[DFT (r2SCAN)] La2O3, O migration by the vacancy mechanism, hexagonal, charge +2 (remark: not checked against measurements): migration barrier (one hop, over the second shortest distance, 3.14 Å) = 0.50 eV
[hybrid DFT (HSE06)] garnet YAG, diffusion of interstitial phosphorus, 1- charge state (remark: In r2SCAN a form with the displaced host atom further from the guest, or the host further rearranged, lies up to 0.3 eV below the lowest compact form): migration barrier (in all three dimensions) = 0.81 eV
[r²SCAN on a learned potential's paths] tetragonal zinc orthotitanate, diffusion of interstitial zinc, ion charge: 2, path: the easiest: migration barrier = 0.24 eV
[DFT (r2SCAN)] diamond-cubic carbon, diffusion of interstitial bromine, 1- charge state (remark: r2SCAN's barrier changed by +0.36 eV from the smaller supercell to the larger, so it may not be converged in the cell's size): migration barrier (in all three dimensions) = 5.88 eV
[RPA+ on HSE06's orbitals] ordered zinc-blende SiGe, diffusion of interstitial bromine, 1+ charge state (remark: At the highest saddle the closed shell isn't the lowest electronic state; not checked against measurements): migration barrier (in all three dimensions) = 1.88 eV
[CCSD(T) embedded in RPA+] Si (silicon), diffusion of interstitial molybdenum, neutral charge state (remark: At the highest saddle the closed shell isn't the lowest electronic state; If the spin changes on the way, to 2 unpaired electrons, the barrier in r2SCAN could be as low as 2.26 eV; If the spin changes on the way, to 2 unpaired electrons, the barrier in HSE06 could be as low as 2.20 eV; If the spin changes on the way, to 4 unpaired electrons, the barrier in r2SCAN in the smaller cell could be as low as 2.32 eV): migration barrier (in all three dimensions) = 2.69 eV
[r²SCAN on a learned potential's paths] B3 beryllium telluride, migration of the beryllium vacancy, ion charge: 2, path: the easiest: migration barrier = 1.67 eV
[hybrid DFT (HSE06)] monoclinic hafnia, diffusion of interstitial tin, neutral charge state (remark: this method missed its lab check): migration barrier (along [1 0 1]) = 2.12 eV
[hybrid DFT (HSE06)] CdTe (cadmium telluride), diffusion of interstitial manganese, 2+ charge state, unpaired electrons: 5 (remark: The lowest form's or the saddle's largest moves, in the smaller cell and then in HSE06, add up to over 0.8 Å, so HSE06's value is less sure): migration barrier (in all three dimensions) = 0.61 eV
[DFT (r2SCAN)] ZnTe (zinc telluride), diffusion of interstitial aluminum, 3+ charge state (remark: In r2SCAN a form with the displaced host atom further from the guest, or the host further rearranged, lies up to 0.5 eV below the lowest compact form; this method missed its lab check): migration barrier (in all three dimensions) = 0.91 eV
[RPA+ on r²SCAN's orbitals] InP, Sb migration by the interstitial mechanism, zinc-blende, charge +1: migration barrier (in all three dimensions) = 0.96 eV
[RPA+ on HSE06's orbitals] 4H-silicon carbide, v(C)-mediated O(C) diffusion, neutral charge state (remark: this method missed its lab check): migration barrier (within the (0 0 1) plane) = 3.22 eV
[r²SCAN on a learned potential's paths] orthorhombic calcium titanate, migration of the calcium vacancy, ion charge: 2, path: the easiest: migration barrier = 2.99 eV
[HSE06 on a learned potential's paths] rhombohedral yttrium tungsten oxide (Y₆WO₁₂) [R-3, no. 148], migration of the yttrium vacancy, ion charge: 3, path: the easiest: migration barrier = 2.55 eV
[RPA+ on HSE06's orbitals] Al2O3, Cu migration by the interstitial mechanism, corundum, charge +2, unpaired electrons: 1 (remark: this method missed its lab check): migration barrier (in all three dimensions) = 2.23 eV
[hybrid DFT (HSE06)] BN [P63/mmc], F migration by the vacancy mechanism, hexagonal, on N's site, paired with a vacancy of N, charge +3 (remark: r2SCAN's barrier changed by -0.39 eV from the smaller supercell to the larger, so it may not be converged in the cell's size; The guest and the vacancy have formal charges of one sign, so they may repel, and be kept together only by the definition; At the highest saddle the closed shell isn't the lowest electronic state): migration barrier (in all three dimensions) = 4.67 eV
[r²SCAN on a learned potential's paths] W2B [I4/mcm], W migration by the vacancy mechanism, path: the easiest: migration barrier = 2.86 eV
[RPA+ on HSE06's orbitals] MgO (magnesium oxide), v(Mg)-mediated Al(Mg) diffusion, 1- charge state (remark: this method missed its lab check): migration barrier (in all three dimensions) = 2.22 eV
[DFT (r2SCAN)] bixbyite indium(III) oxide, v(In)-mediated B(In) diffusion, 3- charge state (remark: this method missed its lab check): migration barrier (in all three dimensions) = 2.27 eV
[DFT (r2SCAN)] zinc-blende ZnS, diffusion of interstitial cobalt, 1+ charge state, unpaired electrons: 2 (remark: this method missed its lab check): migration barrier (in all three dimensions) = 0.59 eV
[hybrid DFT (HSE06)] rhombohedral yttrium oxyfluoride, diffusion of interstitial hydrogen, 1+ charge state: migration barrier (within the (0 0 1) plane) = 0.38 eV
[RPA+ on HSE06's orbitals] GaAs (gallium arsenide), diffusion of interstitial bromine, 1+ charge state (remark: not checked against measurements): migration barrier (in all three dimensions) = 1.13 eV
[DFT (r2SCAN)] rhombohedral lithium tantalate, diffusion of interstitial carbon, 2- charge state (remark: The lowest form's or the saddle's largest moves, in the smaller cell and then in HSE06, add up to over 0.8 Å, so HSE06's value is less sure): migration barrier (in all three dimensions) = 1.04 eV
[r²SCAN on a learned potential's paths] orthorhombic cobalt aluminum germanide (Co₄Al₃Ge) [Pmmm, no. 47], diffusion of interstitial cobalt, path: the easiest: migration barrier = 0.05 eV